{"compound": "BaCdSb2", "space_group": "I4/mmm", "method": "r2SCAN+rVV10", "interband ε_2 at 0.5 eV": 7.3, "interband ε_2 at 0.75 eV": 9.9, "interband ε_2 at 1 eV": 4.6, "interband ε_2 at 1.25 eV": 3.3, "interband ε_2 at 1.5 eV": 3.1, "interband ε_2 at 2 eV": 4.8}
{"compound": "monoclinic intermetallic Ta8WMo2", "space_group": "C2/m", "method": "r²SCAN", "interband ε_2 at 3 eV": 18, "interband ε_2 at 5 eV": 17}
{"compound": "La4Ir3", "space_group": "I-43d", "method": "r²SCAN", "interband ε_2 at 3 eV": 18, "interband ε_2 at 5 eV": 9.3}
{"compound": "orthorhombic intermetallic Pd4Au3In4", "space_group": "Immm", "method": "r²SCAN", "interband ε_2 at 0.5 eV": 87, "interband ε_2 at 0.75 eV": 61, "interband ε_2 at 1 eV": 46, "interband ε_2 at 1.25 eV": 29, "interband ε_2 at 1.5 eV": 21, "interband ε_2 at 2 eV": 14}
{"compound": "hexagonal Zr4BiN2S", "space_group": "P-6m2", "method": "r²SCAN", "interband ε_2 at 0.5 eV": 34, "interband ε_2 at 0.75 eV": 49, "interband ε_2 at 1 eV": 39, "interband ε_2 at 1.25 eV": 36, "interband ε_2 at 1.5 eV": 28, "interband ε_2 at 2 eV": 21}
{"compound": "ZrBi2", "space_group": "I4/mcm", "method": "r2SCAN+rVV10", "interband ε_2 at 3 eV": 21, "interband ε_2 at 5 eV": 9.9}
{"compound": "trigonal Bi2SbSe3", "space_group": "P-3m1", "method": "r2SCAN+rVV10", "interband ε_2 at 0.5 eV": 9.4, "interband ε_2 at 0.75 eV": 7.1, "interband ε_2 at 1 eV": 9.0, "interband ε_2 at 1.25 eV": 8.8, "interband ε_2 at 1.5 eV": 9.9, "interband ε_2 at 2 eV": 14}
{"compound": "orthorhombic barium indium silicide Ba3In2Si2", "space_group": "Immm", "method": "r²SCAN", "interband ε_2 at 3 eV": 12, "interband ε_2 at 5 eV": 5.5}
{"compound": "orthorhombic intermetallic Fe3Ir", "space_group": "Immm", "method": "r²SCAN", "interband ε_2 at 0.5 eV": 52, "interband ε_2 at 0.75 eV": 43, "interband ε_2 at 1 eV": 35, "interband ε_2 at 1.25 eV": 32, "interband ε_2 at 1.5 eV": 27, "interband ε_2 at 2 eV": 21}
{"compound": "W3MoTe2Se2S4", "space_group": "P3m1", "method": "r2SCAN+rVV10", "interband ε_2 at 3 eV": 14, "interband ε_2 at 5 eV": 13}
{"compound": "tetragonal intermetallic Zr2Nb2Pd", "space_group": "I4/mmm", "method": "r²SCAN", "interband ε_2 at 0.5 eV": 107, "interband ε_2 at 0.75 eV": 57, "interband ε_2 at 1 eV": 52, "interband ε_2 at 1.25 eV": 36, "interband ε_2 at 1.5 eV": 31, "interband ε_2 at 2 eV": 26}
{"compound": "BaPd2P2", "space_group": "P4/mmm", "method": "r²SCAN", "interband ε_2 at 3 eV": 6.6, "interband ε_2 at 5 eV": 4.9}
{"compound": "Zr2TaC2", "space_group": "C2/c", "method": "r²SCAN", "interband ε_2 at 3 eV": 12, "interband ε_2 at 5 eV": 10}
{"compound": "hexagonal calcium aluminum germanide CaAlGe", "space_group": "P-6m2", "method": "r²SCAN", "interband ε_2 at 3 eV": 17, "interband ε_2 at 5 eV": 6.8}
{"compound": "tetragonal intermetallic SrCuZn6", "space_group": "P4/mmm", "method": "r²SCAN", "interband ε_2 at 3 eV": 4.0, "interband ε_2 at 5 eV": 3.4}
{"compound": "orthorhombic intermetallic TaPt2", "space_group": "Cmcm", "method": "r²SCAN", "interband ε_2 at 0.5 eV": 3.4, "interband ε_2 at 0.75 eV": 3.0, "interband ε_2 at 1 eV": 9.2, "interband ε_2 at 1.25 eV": 10, "interband ε_2 at 1.5 eV": 8.5, "interband ε_2 at 2 eV": 15}